{"compound": "HfNbSnC", "space_group": "P-3m1, no. 164", "method": "GGA-PBEsol", "unit cell volume (8 atoms) [Å³]": 129.9}